First-principles data

Formula	Space group	Theory	Density of states at the Fermi level [per eV per atom]
CoNb3Se8	Pmm2	r²SCAN+rVV10	0.44
Ca8Pd5Pt intermetallic	I-4, No. 82	r²SCAN	0.31
Mg5Ni intermetallic	Pmma, No. 51	r²SCAN	0.41
FeCo2Pt9 intermetallic	P4/mmm, No. 123	r²SCAN	0.72
Na3MnNp2Te6	C2/m	r²SCAN+rVV10	0.23
Y3Sc2In3	Immm	r²SCAN	0.83
Mo5N6 (molybdenum nitride)	P63/mcm, No. 193	r²SCAN	0.083
Ho4Ni13C4 (holmium nickel carbide)	Cmmm, No. 65	r²SCAN	0.47
MgRu2Si2	I4/mmm	r²SCAN	0.19
Zr2Pd3Cu4	C2/m	r²SCAN	0.38
Y3Rh7Cu2 intermetallic	R-3m, No. 166	r²SCAN	0.59
MgHf5Ru6 intermetallic	Immm, No. 71	r²SCAN	0.34
Lu2PtSi (lutetium platinum silicide)	Amm2, No. 38	r²SCAN	0.57
CaIr5Zn7 intermetallic	Imm2, No. 44	r²SCAN	0.56
Y2Sb	I4/mmm	r²SCAN+rVV10	0.83
ErAl intermetallic	Pbcm, No. 57	r²SCAN	0.60
Y2CoRhZn	Imm2	r²SCAN	0.48
Ba2UMg2As4 (barium uranium magnesium arsenide)	C2/m, No. 12	r²SCAN+rVV10	0.21
PdRh2Te6 (palladium rhodium telluride)	C2/m, No. 12	r²SCAN+rVV10	0.37
SrMgIrZn intermetallic	R3m, No. 160	r²SCAN	0.48
MgRhSn intermetallic	P4/nmm, No. 129	r²SCAN	0.56
Ti9ZnBi2 intermetallic	P4/mmm, No. 123	r²SCAN	0.83
Y4PTeSe2	P2/m, No. 10	r²SCAN+rVV10	0.36
Zr2Ni2Si (zirconium nickel silicide)	C2/c, No. 15	r²SCAN	0.84
Sc8As3PTe4	R-3m, No. 166	r²SCAN	0.47
LiEu2Pd4Si3 (lithium europium palladium silicide)	P-4m2, No. 115	r²SCAN	0.74
MnFe3 intermetallic	P63/mmc, No. 194	r²SCAN	0.86
CaRhGe3 (calcium rhodium germanide)	Cmmm, No. 65	r²SCAN	0.40
SrPd2As2 (strontium palladium arsenide)	P4/mmm, No. 123	r²SCAN	0.26
Sc3ZrAg2 intermetallic	P4/mmm, No. 123	r²SCAN	0.87
ordered K0.5Li0.5Se	I-42d, No. 122	r²SCAN+rVV10	0.14
Zr5AuBi3 intermetallic	P63/mcm, No. 193	r²SCAN	0.40